First-principles data

brannerite-type CdV₂O₆, CB electrons / HSE06 + spin-orbit coupling / largest ratio of power factor to scattering time at 300 K 25 ×10¹⁰ W/(m K² s) / largest ratio of power factor to scattering time at 600 K 41 ×10¹⁰ W/(m K² s) / largest ratio of power factor to scattering time at 900 K 45 ×10¹⁰ W/(m K² s)
C₁₆H₂₂Fe₃N₂O₂₀P₄ [P1̄] / r²SCAN+rVV10 / magnetic moment 0.06 μ_B/atom
film of cubic Ge (110) on tetragonal AlInP₂ (100) [zincblende (110)] / r²SCAN+rVV10 with HSE06 band edges (remark: not checked against measurements) / valence band offset ΔE_v (positive if lower in AlInP₂) 1.37 eV / conduction band offset ΔE_c (positive if lower in AlInP₂) -0.15 eV
Hf₃Al₂(100) [P4₂/mnm], slab thickness = 7.5 Å / r²SCAN / specific surface energy 2.15 J/m2
CaHfPt [P4/nmm] / r²SCAN / G 28.1 GPa / Young's modulus E 74.8 GPa / Poisson coefficient 0.33 / mass per unit volume 9.11 g cm⁻³ / modulus of hydrostatic compression 73.3 GPa / elastic anisotropy index Aᵁ 0.30
SnPbGe₄S₂Te₄ [Cm] / PET-OMAD-S (machine-learned potential) / minimum optical phonon frequency ω_min at the Γ point (imaginary modes negative) 42.05 cm^-1
SrTl [Pm-3m] / PET-OMAD-S (machine-learned potential) (remark: without LO-TO splitting) / top zone-centre optical mode 90 cm^-1
In2Ga2P3As [Amm2], neutral P-on-In antisite, 32-atom cell, from the pure elements / GGA-PBEsol / defect formation energy 2.08 eV
AgZn₃Al₃ [P6₃/m] / r²SCAN / bare intraband plasma frequency ħω_p 7.43 eV / minimum unscreened plasma energy over polarizations 6.82 eV / lowest plasmon energy 13.04 eV / plasmonic quality factor −ε_1/ε_2 at 633 nm 1.9 / percentage of solar radiation absorbed by an opaque slab 12 % / fraction of daylight transmitted by a 10-nm-thick film 11 %
dry ice (CO₂), pressurized to 1 GPa / HLE17 (remark: doubtful) / effective mass of electrons 1.02 m₀
alpha-quartz GeO₂, vacancy–Y defect pair (V_O–Y_Ge) / r²SCAN (remark: a lower state of Y_Ge–v_O(+2) may be missing; Y_Ge can rearrange into a lower defect) / association energy (Y_Ge⁰ + V_O²⁺ -> (Y_Ge–V_O)²⁺, positive = bound) 1.81 eV
Ca₂PdO₄ [Pbam], Pd on the Ca site (Pd_Ca) / r²SCAN with HSE06 band edges (remark: further charges may be stable) / number of unpaired electrons (q = +2) 0.00 / number of unpaired electrons (q = +1) 1 / number of unpaired electrons (q = 0) 0.00
amorphous Al80Y20 oxide / r²SCAN+rVV10 (remark: a learned potential made the glass) / isochoric specific heat capacity from harmonic phonons at 500 K 0.833 J/g·K / isochoric specific heat capacity from harmonic phonons at 600 K 0.873 J/g·K
Zn₃(AsO₄)₂ [P2₁/c] / r²SCAN / effective mass of electrons 0.36 m₀
Fe3Pd2Ni [Imma], +1.6% biaxial strain in the (001) plane / r²SCAN / density of electronic states g(E) within roughly 0.4 eV on either side of the Fermi level 0.627 states/eV per atom / spin polarization near the Fermi level -58.06 % / max. atomic spin moment m_s 3.215 μ_B / elastic strain energy 3.663 meV/atom / average in-plane normal stress (+ tensile, − compressive) 2.728 GPa
Fr₄CuSi₂O₇ [P1̄] / r²SCAN / m_e* at 7° from a 35 m₀
Hf₃Zr₂Bi₂ [C2/m] / r²SCAN / number of electrons in occupied 6p states per Bi atom 3.6 / occupied Bi 6p band center relative to the Fermi level -3.56 eV
ordered ZnVSe₁.₅S₁.₅ [Pm] / PBEsol+SOC / magnetic moment 0.21 μ_B/atom
FeSi [Pm-3m], (111) surface, ending in Fe over Si / r²SCAN / WF 4.16 eV
MoIn₄ [Im3̄m] / r²SCAN / λ_dip (reflectance) 480 nm / dip reflectivity R_dip 44 %
InGaZnO₄ [P2/m], oxygen divacancy (V_O–V_O), atomically ordered alloy / HSE (remark: v_O–v_O(+4) may not be converged; shallow levels aren't counted) / most positive stable net charge 4 e
CoPO₄ [Pnma] / r²SCAN+U / vibrational free energy F_vib at T = 50 K 90 meV/atom / vibrational free energy F_vib at T = 100 K 89 meV/atom / vibrational free energy F_vib at T = 200 K 82 meV/atom / vibrational free energy F_vib at T = 298 K 70 meV/atom / vibrational free energy F_vib at T = 600 K -1 meV/atom / vibrational free energy F_vib at T = 1000 K -146 meV/atom
LaNiAl6 [P4/mmm] / r²SCAN / mean interband ε″ (800–2500 nm) 35
La₄Ti₃O₁₂ [P1̄] / r²SCAN + spin-orbit coupling / hole-band spin splitting 0.00 meV / VB spin-splitting coefficient α 0.00 eV Å / conduction-electron spin splitting 0.00 meV / conduction-band spin-splitting coefficient α 0.00 eV Å